Q: What does r2SCAN meta-GGA give for La₂Nb₂O₅Se₂ (No. 139)?
A: The spin polarisation of current is 43 %.

Q: What does r²SCAN+U+rVV10 give for Ag₂Cl₈KMo (No. 2)?
A: The spin polarisation of current is 96 %.